Zr2Co3Ge (space group P63/mmc, no. 194) / r²SCAN / ħω_p 2.21 eV / rms band velocity at the Fermi level 1.88 ×10⁵ m/s / ρ0 × λ 20.4 ×10⁻¹⁶ Ω m² / plasma frequency along the direction where it is lowest 1.94 eV / ωp,max 2.67 eV / figure of merit ρλ along the optimal transport axis 14.3 ×10⁻¹⁶ Ω m²
CrNi5 (space group Cmmm) / r²SCAN / ħω_p 3.97 eV / rms band velocity at the Fermi level 2.54 ×10⁵ m/s / ρ0 × λ 9.06 ×10⁻¹⁶ Ω m² / plasma frequency along the direction where it is lowest 3.55 eV / ωp,max 4.46 eV / figure of merit ρλ along the optimal transport axis 7.50 ×10⁻¹⁶ Ω m²
CaPd6Sn (space group P-6m2, no. 187) / r²SCAN / ħω_p 2.94 eV / rms band velocity at the Fermi level 4.62 ×10⁵ m/s / ρ0 × λ 28.9 ×10⁻¹⁶ Ω m² / plasma frequency along the direction where it is lowest 2.68 eV / ωp,max 3.38 eV / figure of merit ρλ along the optimal transport axis 21.9 ×10⁻¹⁶ Ω m²
La8Ga2Al (space group C2/m, no. 12) / r²SCAN / ħω_p 2.27 eV / rms band velocity at the Fermi level 2.86 ×10⁵ m/s / ρ0 × λ 29.4 ×10⁻¹⁶ Ω m² / plasma frequency along the direction where it is lowest 1.84 eV / ωp,max 2.62 eV / figure of merit ρλ along the optimal transport axis 22.9 ×10⁻¹⁶ Ω m²
Gd3Ni5Al19 (space group Cmcm, no. 63) / r²SCAN / ħω_p 2.52 eV / rms band velocity at the Fermi level 4.00 ×10⁵ m/s / ρ0 × λ 33.6 ×10⁻¹⁶ Ω m² / plasma frequency along the direction where it is lowest 1.60 eV / ωp,max 3.56 eV / figure of merit ρλ along the optimal transport axis 17.9 ×10⁻¹⁶ Ω m²
Pd7InP2Te2 (space group I4/mmm) / r²SCAN / ħω_p 4.77 eV / rms band velocity at the Fermi level 7.74 ×10⁵ m/s / ρ0 × λ 18.1 ×10⁻¹⁶ Ω m² / plasma frequency along the direction where it is lowest 1.84 eV / ωp,max 5.70 eV / figure of merit ρλ along the optimal transport axis 13.3 ×10⁻¹⁶ Ω m²
NiIrO4 (space group Cmmm, no. 65) / r²SCAN+U / ħω_p 1.15 eV / rms band velocity at the Fermi level 1.47 ×10⁵ m/s / ρ0 × λ 62.7 ×10⁻¹⁶ Ω m² / plasma frequency along the direction where it is lowest 0.80 eV / ωp,max 1.42 eV / figure of merit ρλ along the optimal transport axis 52.7 ×10⁻¹⁶ Ω m²
V2AuGa (space group P4/nmm, no. 129) / r²SCAN / ħω_p 1.77 eV / rms band velocity at the Fermi level 1.53 ×10⁵ m/s / ρ0 × λ 27.5 ×10⁻¹⁶ Ω m² / plasma frequency along the direction where it is lowest 0.78 eV / ωp,max 2.10 eV / figure of merit ρλ along the optimal transport axis 19.5 ×10⁻¹⁶ Ω m²